Simulation summary

| formula | symmetry | case | theory | remark | result |
|---|---|---|---|---|---|
| Ir$_3$La$_3$Si$_7$ | Amm2 | - | r²SCAN | - | per-atom electron population of the occupied La(5d) states 2.2; occupied La 5d band centre relative to E$_F$ -2.94 eV; per-atom electron population of the occupied La(4f) states 0.2; occupied La 4f band centre relative to E$_F$ -1.94 eV; per-atom electron population of the occupied Ir(5d) states 8.1; occupied Ir 5d band centre relative to E$_F$ -3.36 eV |
| Cs2WBr4Cl2 | C2/m | - | r²SCAN+U+rVV10 shifted to the HSE06 gap | - | calculated offset of the absorption onset above the band gap 0.32 eV; direct absorption edge (α = 10 μm⁻¹) 3.27 eV; 589 nm absorption coefficient due to k-conserving transitions 0.25 per μm; η$_{max}$ of an ideal 0.5 μm thick solar cell (direct transitions only) 17.8 % |
| baddeleyite (ZrO$_2$) | - | $\mathrm{C_{O}}$–$\mathrm{F_{O}}$ | r²SCAN | - | charge-state transition level (5+/-) referenced to the VBM 1.99 eV |
| Sc$_2$Ni$_2$O$_7$ | Fd$\bar{3}$m | - | r²SCAN+U+SOC | The undoped crystal's own electrons and holes change the coefficient by 10 μV/K or more up to 10¹⁹ per cm³ at 900 K, and the second set's often at heavier doping and lower temperature too. Those values hang on the gap, and on giving electrons and holes the same relaxation time. HSE06 gives these bands a gap of 1.99 eV | Seebeck coefficient S (undoped, DOS scattering, 600 K) -725 uV/K; Seebeck coefficient S (undoped, DOS scattering, 900 K) -501 uV/K |
| MgYLi$_4$P$_3$ | R3m | - | r²SCAN+rVV10 | - | theoretical density 2.58 g/cm³; formation energy with respect to competing phases 24 meV atom⁻¹; cohesive energy 3.64 eV atom⁻¹ |
| HgSr$_2$P$_2$ | Cmc2$_1$ | - | r²SCAN+rVV10 | - | convex hull distance ΔE$_{hull}$ 0.0 meV atom⁻¹; cohesive energy 3.36 eV atom⁻¹; theoretical density 5.47 g/cm³; DFT+SOC formation energy -1.029 eV atom⁻¹ |
| HfAg$_2$BaSeS$_3$ | P1 | - | rev-vdW-DF2 | - | enthalpy of mixing ΔH$_{mix}$ from the I222 end members BaAg$_2$HfSe$_4$ and BaAg$_2$HfS$_4$ 2.001 meV atom⁻¹ |
| ordered BaHf$_{0.5}$Ti$_{0.5}$S$_3$ | R$\bar{3}$m | - | r²SCAN | - | cell volume per atom 24 Å^3/atom |
| GaPt$_2$Sc | I4/mmm | - | r²SCAN | - | per-atom electron population of the occupied Ga(4p) states 2.4; occupied Ga 4p band centre relative to E$_F$ -4.11 eV |
| Sc5MgIr4 | P4/mmm | - | r²SCAN | - | B$_0$ 105 GPa |
| Al$_5$Co$_4$Nb | P4/mmm | (1 1 0) face, 8.0 Å thick | r²SCAN | - | average nearest-neighbor distance 2.439 Å; slab thickness between the outermost nuclei 6.187 Å; separation of the closest pair of atoms 2.369 Å |
| C2/m Nb6C5(11-1) on P-4m2 AlInAs2(100) [zincblende (110)] | - | - | r²SCAN+rVV10 with HSE06 band edges | this method failed a lab check: a barrier's change between two metals on one substrate | n-type SBH 0.54 eV; p-type SBH 0.86 eV |